First-principles data

We ran r2SCAN+rVV10 on CsPb2AlTe4 [#121] and found that its conventional cell volume (Z = 2) is 562.9 Å³. We ran MACE-MPA-0+D3(BJ) (machine-learned potential) on Ba2Sc2O5 [#123] and found that its conventional cell volume (9 atoms) is 143.1 Å³ and its volume per atom is 15.90 Å³. When BaSmMn2O5 [P4/mmm] is calculated with r2SCAN, the conventional cell volume (9 atoms) is 118.4 Å³. We ran optB88-vdW on In4PBi2Sb [#115] and found that its conventional cell volume (8 atoms) is 281.1 Å³. When Sc2ZrCd [#123] is calculated with r2SCAN, the conventional cell volume (Z = 1) is 91.52 Å³. When W3SnS7Se [#156] is calculated with BEEF-vdW, the conventional cell volume (12 atoms) is 253.7 Å³. We ran PBEsol on LaZnGa2AlP4O [#156] and found that its conventional cell volume is 194.8 Å³ and its number of formula units Z is 1. When LuScTa2O8 [#5] is calculated with MACE-MPA-0 (machine-learned potential), the conventional cell volume (Z = 2) is 280.2 Å³. When InHfZr4N4 [#8] is calculated with r2SCAN, the conventional cell volume (Z = 2) is 293.0 Å³. We ran LDA+U on MgZnS2 [#122] and found that its conventional cell volume is 325.0 Å³, its number of formula units Z is 4 and its volume per atom is 20.31 Å³. When Sc4As2PSe [#123] is calculated with LDA, the conventional cell volume (Z = 1) is 150.4 Å³. When SnSb2O6 [C2/c] is calculated with r2SCAN, the conventional cell volume (36 atoms) is 460.2 Å³. When ZnTaNO2 [#140] is calculated with PBEsol, the conventional cell volume (Z = 4) is 226.8 Å³. When In4AlGaSe3S3 [#8] is calculated with PET-OMat-S+D3(BJ) (machine-learned potential), the conventional cell volume (Z = 2) is 572.4 Å³ and the volume per atom is 23.85 Å³. We ran PET-OMat-S (machine-learned potential) on Sc2In2AlGaN6 [Cm] and found that its conventional cell volume (Z = 4) is 661.2 Å³ and its volume per atom is 13.77 Å³. When NbWS4 [#187] is calculated with LDA, the conventional cell volume (Z = 1) is 105.5 Å³. We ran PET-OMat-S (machine-learned potential) on Sr2MnReSb4 [I-4m2] and found that its conventional cell volume (Z = 2) is 430.1 Å³ and its volume per atom is 26.88 Å³. We ran HSEsol on SrAu4Sb4 [#87] and found that its conventional cell volume is 483.9 Å³ and its number of atoms in the cell is 18. When Mn9Al [#83] is calculated with r2SCAN, the conventional cell volume (10 atoms) is 142.3 Å³. We ran r2SCAN on Pt4BiSb3As4 [#146] and found that its conventional cell volume (hexagonal axes) is 747.7 Å³ and its number of formula units Z is 3. When CsRbNa2ZrTiO6 [#38] is calculated with HSE06, the conventional cell volume is 395.9 Å³ and the number of atoms in the cell is 24. We ran PET-MAD-S 1.6 (machine-learned potential) on Al3GaF12 [#229] and found that its conventional cell volume is 386.1 Å³, its number of formula units Z is 2 and its volume per atom is 12.07 Å³. We ran r2SCAN+U on GdCrVO6 [#9] and found that its conventional cell volume is 422.3 Å³ and its number of atoms in the cell is 36. We ran r2SCAN+rVV10 on germanium(II) sulfide [#14] and found that its conventional cell volume (16 atoms) is 345.0 Å³ and its volume per atom is 21.56 Å³. When TiWB2 [#38] is calculated with SevenNet-l3i5 (machine-learned potential), the conventional cell volume is 83.06 Å³ and the number of formula units Z is 2. We ran HSE06 on Ta4WMo [#123] and found that its conventional cell volume is 103.0 Å³ and its number of formula units Z is 1. We ran HSE06 on Al3BN4 [#31] and found that its conventional cell volume (16 atoms) is 145.8 Å³. When cubic Laves phase LuAl2 is calculated with rVV10, the conventional cell volume (24 atoms) is 461.8 Å³. We ran PET-OMat-S (machine-learned potential) on Sc4In3Te [#65] and found that its conventional cell volume (Z = 2) is 407.2 Å³. When ZrTi5O3 [P31m] is calculated with SevenNet-0 (machine-learned potential), the conventional cell volume is 115.4 Å³ and the number of formula units Z is 1. When Ba6Au3Sb [P21/m] is calculated with r2SCAN, the conventional cell volume is 849.0 Å³ and the number of atoms in the cell is 20. When HgCrF8 [#65] is calculated with r2SCAN+rVV10, the conventional cell volume is 259.4 Å³ and the number of atoms in the cell is 20.